Computed values

compound  symmetry  theory  result  measured
PbSiTeO₆  P312  Boltzmann equation in r²SCAN  fractional contribution of intermode tunnelling to κ_ph at room temperature from the phonon Boltzmann equation in r2SCAN 3.21 %; max-to-min anisotropy ratio of the phonon thermal conductivity at room temperature from r²SCAN BTE calculations 2.64; worst-direction phonon thermal conductivity k_ph at room temperature (Boltzmann transport, r2SCAN) 2.64 W/(m·K); mean relative phonon linewidth at room temperature (BTE, r2SCAN) 1.27 %; average lattice thermal conductivity at room temperature (r2SCAN) 5.5 W/(m·K)  -
ZnHgMg₂S₄  I-42m  Boltzmann equation in r²SCAN+rVV10  fractional contribution of intermode tunnelling to κ_ph at room temperature from the phonon Boltzmann equation in r2SCAN 4.16 %; max-to-min anisotropy ratio of the phonon thermal conductivity at room temperature from r²SCAN BTE calculations 1.49; worst-direction phonon thermal conductivity k_ph at room temperature (Boltzmann transport, r2SCAN) 2.73 W/(m·K); mean relative phonon linewidth at room temperature (BTE, r2SCAN) 1.98 %; mean phonon thermal conductivity κ_ph at room temperature calculated using r2SCAN with van der Waals corrections 3.62 W/(m·K)  -
ordered MoSe₀.₅S₁.₅  P3m1  Boltzmann equation in r²SCAN+rVV10  fractional contribution of intermode tunnelling to κ_ph at room temperature from the phonon Boltzmann equation in r2SCAN 0.07 %; max-to-min anisotropy ratio of the phonon thermal conductivity at room temperature from r²SCAN BTE calculations 45.45; worst-direction phonon thermal conductivity k_ph at room temperature (Boltzmann transport, r2SCAN) 1.80 W/(m·K); mean relative phonon linewidth at room temperature (BTE, r2SCAN) 0.22 %; mean phonon thermal conductivity κ_ph at room temperature calculated using r2SCAN with van der Waals corrections 55.27 W/(m·K)  -
MgGaAlS4  I-4  Boltzmann equation in r²SCAN+rVV10  fractional contribution of intermode tunnelling to κ_ph at room temperature from the phonon Boltzmann equation in r2SCAN 1.00 %; max-to-min anisotropy ratio of the phonon thermal conductivity at room temperature from r²SCAN BTE calculations 1.36; worst-direction phonon thermal conductivity k_ph at room temperature (Boltzmann transport, r2SCAN) 9.84 W/(m·K); mean relative phonon linewidth at room temperature (BTE, r2SCAN) 0.80 %; mean phonon thermal conductivity κ_ph at room temperature calculated using r2SCAN with van der Waals corrections 11.03 W/(m·K)  -
orthorhombic zinc monoantimonide  -  Boltzmann equation in r²SCAN  fractional contribution of intermode tunnelling to κ_ph at room temperature from the phonon Boltzmann equation in r2SCAN 6.00 %; max-to-min anisotropy ratio of the phonon thermal conductivity at room temperature from r²SCAN BTE calculations 1.25; worst-direction phonon thermal conductivity k_ph at room temperature (Boltzmann transport, r2SCAN) 2.20 W/(m·K); mean relative phonon linewidth at room temperature (BTE, r2SCAN) 4.60 %; average lattice thermal conductivity at room temperature (r2SCAN) 2.55 W/(m·K)  thermal conductivity = 0.03 W/(cm K) (298 K, electrical conductivity 556 S/cm)
InO  I4/mmm  Boltzmann equation in r²SCAN  fractional contribution of intermode tunnelling to κ_ph at room temperature from the phonon Boltzmann equation in r2SCAN 1.23 %; max-to-min anisotropy ratio of the phonon thermal conductivity at room temperature from r²SCAN BTE calculations 1.24; worst-direction phonon thermal conductivity k_ph at room temperature (Boltzmann transport, r2SCAN) 20.37 W/(m·K); mean relative phonon linewidth at room temperature (BTE, r2SCAN) 1.85 %; average lattice thermal conductivity at room temperature (r2SCAN) 23.6 W/(m·K)  -
MoHfSb₄  Cm  Boltzmann equation in r²SCAN  fractional contribution of intermode tunnelling to κ_ph at room temperature from the phonon Boltzmann equation in r2SCAN 0.69 %; mean relative phonon linewidth at room temperature (BTE, r2SCAN) 0.62 %  -
AlCuGeTe₄  I-4  Boltzmann equation in r²SCAN  fractional contribution of intermode tunnelling to κ_ph at room temperature from the phonon Boltzmann equation in r2SCAN 0.78 %; max-to-min anisotropy ratio of the phonon thermal conductivity at room temperature from r²SCAN BTE calculations 1.03; worst-direction phonon thermal conductivity k_ph at room temperature (Boltzmann transport, r2SCAN) 5.14 W/(m·K); mean relative phonon linewidth at room temperature (BTE, r2SCAN) 1.60 %; average lattice thermal conductivity at room temperature from the Boltzmann transport equation with r2SCAN 5.25 W/(m·K); r2SCAN orientationally averaged lattice thermal conductivity κ_lat for 20 nm grains at room temperature 1.4 W/(m·K)  -
Ag2ZnSiSe2S2  C2  Boltzmann equation in r²SCAN  fractional contribution of intermode tunnelling to κ_ph at room temperature from the phonon Boltzmann equation in r2SCAN 22.12 %; r2SCAN anisotropy ratio (max/min) of the lattice thermal conductivity κ_L at room temperature 1.28; minimum over directions of the r2SCAN lattice thermal conductivity (LTC) at room temperature 0.59 W/(m·K); mean relative phonon linewidth at room temperature (r2SCAN) 7.0 %; average lattice thermal conductivity at room temperature from the Boltzmann transport equation with r2SCAN 0.67 W/(m·K)  -
monoclinic hafnium(IV) oxide  -  Boltzmann equation in r²SCAN  fractional contribution of intermode tunnelling to κ_ph at room temperature from the phonon Boltzmann equation in r2SCAN 2.87 %; max-to-min anisotropy ratio of the phonon thermal conductivity at room temperature from r²SCAN BTE calculations 1.34; minimum over directions of the r2SCAN lattice thermal conductivity (LTC) at room temperature 10.3 W/(m·K); mean relative phonon linewidth at room temperature (BTE, r2SCAN) 1.39 %; average lattice thermal conductivity at room temperature from the Boltzmann transport equation with r2SCAN 12.34 W/(m·K)  thermal conductivity = 1.14 W/(m K) (monoclinic)
FeNa₃O₃  P2₁/c  Boltzmann equation in r²SCAN  fractional contribution of intermode tunnelling to κ_ph at room temperature from the phonon Boltzmann equation in r2SCAN 21.36 %; mean relative phonon linewidth at room temperature (r2SCAN) 3.2 %  -
TiGeO₃  R-3  Boltzmann equation in r²SCAN+rVV10  fractional contribution of intermode tunnelling to κ_ph at room temperature from the phonon Boltzmann equation in r2SCAN 3.33 %; mean relative phonon linewidth at room temperature (BTE, r2SCAN) 3.27 %; average lattice thermal conductivity at room temperature from the Boltzmann transport equation with r2SCAN 11.86 W/(m·K)  -
rhombohedral moly disulfide  -  Boltzmann equation in r²SCAN+rVV10  fractional contribution of intermode tunnelling to κ_ph at room temperature from the phonon Boltzmann equation in r2SCAN 0.00 %; max-to-min anisotropy ratio of the phonon thermal conductivity at room temperature from r²SCAN BTE calculations 31.80; worst-direction phonon thermal conductivity k_ph at room temperature (Boltzmann transport, r2SCAN) 3.15 W/(m·K); mean relative phonon linewidth at room temperature (BTE, r2SCAN) 0.20 %; mean phonon thermal conductivity κ_ph at room temperature calculated using r2SCAN with van der Waals corrections 67.9 W/(m·K)  MoS2 (P63/mmc): thermal conductivity = 52 W/(m K) (298 K, few-layer)
ordered Sn₀.₁Ge₀.₅Si₀.₄  P1  Boltzmann equation in r²SCAN  fractional contribution of intermode tunnelling to κ_ph at room temperature from the phonon Boltzmann equation in r2SCAN 0.22 %; max-to-min anisotropy ratio of the phonon thermal conductivity at room temperature from r²SCAN BTE calculations 1.05; worst-direction phonon thermal conductivity k_ph at room temperature (Boltzmann transport, r2SCAN) 25.36 W/(m·K); mean relative phonon linewidth at room temperature (BTE, r2SCAN) 0.38 %; average lattice thermal conductivity at room temperature (r2SCAN) 25.9 W/(m·K)  -
Ta₂LaSrO₃N₃  P1  Boltzmann equation in r²SCAN  fractional contribution of intermode tunnelling to κ_ph at room temperature from the phonon Boltzmann equation in r2SCAN 25.69 %; max-to-min anisotropy ratio of the phonon thermal conductivity at room temperature from r²SCAN BTE calculations 1.24; worst-direction phonon thermal conductivity k_ph at room temperature (Boltzmann transport, r2SCAN) 2.39 W/(m·K); mean relative phonon linewidth at room temperature (BTE, r2SCAN) 2.86 %; average lattice thermal conductivity at room temperature (r2SCAN) 2.71 W/(m·K)  -
ZnBiO₃  R3  Boltzmann equation in r²SCAN  fractional contribution of intermode tunnelling to κ_ph at room temperature from the phonon Boltzmann equation in r2SCAN 27.77 %; r2SCAN anisotropy ratio (max/min) of the lattice thermal conductivity κ_L at room temperature 1.1; minimum over directions of the r2SCAN lattice thermal conductivity (LTC) at room temperature 1.90 W/(m·K); mean relative phonon linewidth at room temperature (r2SCAN) 6.9 %; average lattice thermal conductivity at room temperature from the Boltzmann transport equation with r2SCAN 1.99 W/(m·K)  -
InScTe₃  Cmc2₁  Boltzmann equation in r²SCAN+rVV10  fractional contribution of intermode tunnelling to κ_ph at room temperature from the phonon Boltzmann equation in r2SCAN 2.34 %; worst-direction phonon thermal conductivity k_ph at room temperature (Boltzmann transport, r2SCAN) 0.64 W/(m·K); mean relative phonon linewidth at room temperature (BTE, r2SCAN) 1.71 %; mean phonon thermal conductivity κ_ph at room temperature calculated using r2SCAN with van der Waals corrections 2.56 W/(m·K)  -
α-zirconium(IV) fluoride  -  Boltzmann equation in r²SCAN  fractional contribution of intermode tunnelling to κ_ph at room temperature from the phonon Boltzmann equation in r2SCAN 17.31 %; mean relative phonon linewidth at room temperature (BTE, r2SCAN) 2.62 %; average lattice thermal conductivity at room temperature (r2SCAN) 4.61 W/(m·K)  -
Ta₂Zn₄O₉  P-3c1  Boltzmann equation in r²SCAN  fractional contribution of intermode tunnelling to κ_ph at room temperature from the phonon Boltzmann equation in r2SCAN 22.86 %; max-to-min anisotropy ratio of the phonon thermal conductivity at room temperature from r²SCAN BTE calculations 1.09; worst-direction phonon thermal conductivity k_ph at room temperature (Boltzmann transport, r2SCAN) 2.83 W/(m·K); mean relative phonon linewidth at room temperature (BTE, r2SCAN) 4.45 %; average lattice thermal conductivity at room temperature from the Boltzmann transport equation with r2SCAN 2.92 W/(m·K)  -
NiAsO3  P1  Boltzmann equation in r²SCAN  fractional contribution of intermode tunnelling to κ_ph at room temperature from the phonon Boltzmann equation in r2SCAN 3.73 %; mean relative phonon linewidth at room temperature (BTE, r2SCAN) 1.96 %  -
MoCaSr₂O₆  P2₁/c  Boltzmann equation in r²SCAN  fractional contribution of intermode tunnelling to κ_ph at room temperature from the phonon Boltzmann equation in r2SCAN 19.32 %; r2SCAN anisotropy ratio (max/min) of the lattice thermal conductivity κ_L at room temperature 1.21; minimum over directions of the r2SCAN lattice thermal conductivity (LTC) at room temperature 2.16 W/(m·K); mean relative phonon linewidth at room temperature (r2SCAN) 3.8 %; average lattice thermal conductivity at room temperature from the Boltzmann transport equation with r2SCAN 2.32 W/(m·K)  -
BeCdGe2Sb4  I-4  Boltzmann equation in r²SCAN  fractional contribution of intermode tunnelling to κ_ph at room temperature from the phonon Boltzmann equation in r2SCAN 0.30 %; max-to-min anisotropy ratio of the phonon thermal conductivity at room temperature from r²SCAN BTE calculations 1.24; worst-direction phonon thermal conductivity k_ph at room temperature (Boltzmann transport, r2SCAN) 10.27 W/(m·K); mean relative phonon linewidth at room temperature (BTE, r2SCAN) 0.69 %; average lattice thermal conductivity at room temperature (r2SCAN) 11.9 W/(m·K)  -
ZnBaOSe  P6₃mc  Boltzmann equation in r²SCAN  fractional contribution of intermode tunnelling to κ_ph at room temperature from the phonon Boltzmann equation in r2SCAN 2.37 %; max-to-min anisotropy ratio of the phonon thermal conductivity at room temperature from r²SCAN BTE calculations 1.55; worst-direction phonon thermal conductivity k_ph at room temperature (Boltzmann transport, r2SCAN) 2.47 W/(m·K); mean relative phonon linewidth at room temperature (BTE, r2SCAN) 2.03 %; average lattice thermal conductivity at room temperature (r2SCAN) 3.4 W/(m·K)  -
Cu₃PSe₂S₂  Pmn2₁  Boltzmann equation in r²SCAN  fractional contribution of intermode tunnelling to κ_ph at room temperature from the phonon Boltzmann equation in r2SCAN 5.07 %; max-to-min anisotropy ratio of the phonon thermal conductivity at room temperature from r²SCAN BTE calculations 1.37; worst-direction phonon thermal conductivity k_ph at room temperature (Boltzmann transport, r2SCAN) 2.20 W/(m·K); mean relative phonon linewidth at room temperature (BTE, r2SCAN) 3.55 %; average lattice thermal conductivity at room temperature (r2SCAN) 2.61 W/(m·K)  -
14H-carborundum  -  Boltzmann equation in r²SCAN  fractional contribution of intermode tunnelling to κ_ph at room temperature from the phonon Boltzmann equation in r2SCAN 0.52 %; mean relative phonon linewidth at room temperature (BTE, r2SCAN) 0.14 %; average lattice thermal conductivity at room temperature (r2SCAN) 339.1 W/(m·K)  SiC (6H, P63mc): thermal conductivity = 4.9 W/(cm K) (300 K)
Be2GeSiAs4  I-4  Boltzmann equation in r²SCAN  fractional contribution of intermode tunnelling to κ_ph at room temperature from the phonon Boltzmann equation in r2SCAN 0.08 %; max-to-min anisotropy ratio of the phonon thermal conductivity at room temperature from r²SCAN BTE calculations 1.05; worst-direction phonon thermal conductivity k_ph at room temperature (Boltzmann transport, r2SCAN) 56.18 W/(m·K); mean relative phonon linewidth at room temperature (BTE, r2SCAN) 0.27 %; average lattice thermal conductivity at room temperature from the Boltzmann transport equation with r2SCAN 58.17 W/(m·K)  -
wurtzstannite CZGeS  -  Boltzmann equation in r²SCAN  fractional contribution of intermode tunnelling to κ_ph at room temperature from the phonon Boltzmann equation in r2SCAN 2.01 %; max-to-min anisotropy ratio of the phonon thermal conductivity at room temperature from r²SCAN BTE calculations 1.21; worst-direction phonon thermal conductivity k_ph at room temperature (Boltzmann transport, r2SCAN) 7.71 W/(m·K); mean relative phonon linewidth at room temperature (BTE, r2SCAN) 2.61 %; average lattice thermal conductivity at room temperature (r2SCAN) 8.67 W/(m·K)  -